Simulation summary

Q: What does r2SCAN+rVV10 give for CaNTe (P2₁/c)?
A: The electric field gradient (EFG) Vzz at calcium nuclei is 1.61 ×10²¹ V/m², the EFG asymmetry (Ca) is 0.02, the Ca quadrupolar coupling constant CQ (absolute value) is 1.59 MHz, the highest Ca NQR frequency is 0.341 MHz, the electric field gradient (EFG) Vzz at nitrogen nuclei is -10.1 ×10²¹ V/m² and the EFG asymmetry (N) is 0.02.

Q: What does r2SCAN meta-GGA give for NaAuSe₂ (P2₁/c)?
A: The energy above hull (E_hull) is 0.0 meV atom⁻¹, the cohesive energy (E_coh) is 3.00 eV per atom, the crystallographic density Dx is 6.46 g/cm3 and the spin-orbit-corrected formation energy per atom is -0.619 eV per atom.

Q: What does r2SCAN meta-GGA give for Ag₃IrBr₂F₆ (C2/m)?
A: The absolute value of the spin moment μS at the Ir site (SOC included) is 0.56 μ_B.

Task: estimate the GGA-PBEsol result for the Au₃In₄Sb₂ (010) surface (Immm) (thickness t = 9.4 Å).
Answer: vacuum work function 4.49 eV

Task: estimate the r2SCAN meta-GGA result for CaMn₂GeN₄ (Cmmm).
Answer: crystallographic density Dx 5.61 g/cm3, E_compound − E_competing phases 180 meV atom⁻¹, cohesive energy (E_coh) 4.46 eV per atom and DOS(EF) 0.14 per eV per atom

Task: estimate the r2SCAN meta-GGA result for LuTiTaO₆ (P2₁/c).
Answer: ΔHf -3.46 eV per atom

Task: estimate the r2SCAN meta-GGA result for ordered Hf₁.₅Zr₀.₅Ag (P4mm).
Answer: theoretical band-gap energy 0.00 eV

Task: estimate the r2SCAN meta-GGA result for a neutral missing N atom in Si₅O₂N₂ (P2₁) (N-rich chemical potentials).
Answer: E_form 5.81 eV

Task: estimate the r2SCAN+rVV10 result for Na₂MoBr₆ (R-3) (ε_[11-20] = -1.5%, uniaxial).
Answer: net magnetic moment μ 0.22 Bohr magnetons per atom

Task: estimate the HSE06 hybrid DFT result for CeHg₂Co₃F₁₂ (C2/m).
Answer: theoretical Eg (direct) 1.40 eV and theoretical band gap including spin-orbit coupling 1.30 eV

Task: estimate the r2SCAN+rVV10 result for TaNb₂Se₂S₄ (P3m1).
Answer: crystallographic density Dx 5.68 g/cm3

Task: estimate the r2SCAN meta-GGA result for BaMgAu₂Al₂ (P-3m1).
Answer: average Bader volume per Ba atom 29.3 Å^3, average Bader volume per Mg atom 6.0 Å^3, average Bader volume per Au atom 37.8 Å^3 and average Bader volume per Al atom 14.1 Å^3

Q: What does r2SCAN meta-GGA give for Zr4RhAg (P4/mmm)?
A: The width of the hyperbolic frequency range is 0.00 eV and the average imaginary part of the interband relative permittivity (800–2500 nm) is 43.

Task: estimate the r2SCAN meta-GGA result for Sc₃TiCo₄ (P4/mmm).
Answer: avg. Bader charge (Sc) 1.43 e, avg. Bader charge (Ti) 1.30 e and avg. Bader charge (Co) -1.40 e

Q: What does r2SCAN with HSE06 band edges give for a La atom occupying a Ca lattice site in calcium pyrovanadate (C2/m) (remark: further charges may be stable)?
A: The ZPL (h⁺ capture at q = 0) is 3.61 eV, the lattice relaxation energy for hole capture by the 0 charge state is 0.89 eV, the mean phonon energy of the q → q + 1 hole-capture transition with q = 0 is 91 meV, the lower bound on the electron–phonon coupling strength (Huang–Rhys S) for hole capture at defect charge 0 is 9.7, the classical energy barrier for hole capture by multiphonon emission at charge 0 is 2.10 eV and the free-to-bound emission peak (radiative hole capture, initial q = 0) is 2.73 eV.

Task: estimate the r2SCAN meta-GGA result for La6N5 (C2/m).
Answer: number of electrons outside the atoms per formula unit 0.22

Q: What does r2SCAN meta-GGA give for CuPd₂Se₄ (Fd-3m)?
A: The shear modulus is 24.3 GPa, the modulus of elasticity is 66.6 GPa, the Poisson coefficient is 0.37, the crystallographic density Dx is 6.87 g/cm3, the incompressibility K is 86.0 GPa and the elastic anisotropy (universal index) is 0.35.

Q: What does r2SCAN meta-GGA give for ReO2 (Pbcn)?
A: The mean phonon frequency ⟨ω⟩ for Re atoms is 216 1/cm and the mean phonon frequency ⟨ω⟩ for O atoms is 532 1/cm.

Task: estimate the r2SCAN meta-GGA result for TaMnSi (Pnma).
Answer: free-carrier plasma frequency 2.20 eV, Fermi velocity vF (rms) 3.24 ×10⁵ m/s, ρ·λ 35.3 ×10⁻¹⁶ Ω m², lowest Drude plasma frequency 2.09 eV, largest intraband plasma frequency 2.30 eV and ρλ product along the best axis 31.9 ×10⁻¹⁶ Ω m²

Task: estimate the r2SCAN meta-GGA result for Ni4B3 (Pnma) (remark: metallic, and in good metals electrons carry most of the heat).
Answer: B/G 2.35, speed of sound (longitudinal) 7.50 km s⁻¹, sound velocity vT (shear mode) 3.91 km s⁻¹, average speed of sound 4.38 km s⁻¹, TD 646 K and κL,min 2.1 W/m-K

Q: What does r2SCAN meta-GGA give for TiNi3Zn2 (P-3m1)?
A: The Ti 3d partial density of states at the Fermi level per eV per Ti atom is 0.88, the Ni 3d partial density of states at the Fermi level per eV per Ni atom is 0.51 and the Zn 3d partial density of states at the Fermi level per eV per Zn atom is 0.011.

Task: estimate the HSE06 hybrid DFT result for a P atom occupying a S lattice site neighboring a F atom occupying a S lattice site in 2H-moly disulfide.
Answer: pairing energy for EF at the VBM (positive if bound) 0.48 eV, pairing energy for EF at midgap (positive if bound) 0.32 eV, pairing energy for EF at the CBM (positive if bound) -0.04 eV and pairing energy for neutral pair from neutral constituents (positive if bound) 1.03 eV

Q: What does r2SCAN meta-GGA give for Zn₂Ga₃Al₂ (Immm)?
A: The reflectance dip wavelength is 630 nm and the dip reflectance is 81 %.

Q: What does r2SCAN meta-GGA give for MgNi₄Si₆ (I-42m)?
A: The Ni 3d partial density of states at the Fermi level per eV per Ni atom is 0.25 and the Si 3p partial density of states at the Fermi level per eV per Si atom is 0.30.